Simulation summary

r²SCAN+rVV10 predicts that LaCuTe<sub>2</sub> [P3m1, No. 156] (remark: without LO-TO splitting) has a maximum zone-center phonon frequency (no LO-TO splitting) of 163 cm^-1.

r²SCAN gives Li<sub>2</sub>RhGa [F-43m, No. 216] a net magnetic moment μ of 0.00 μB per atom.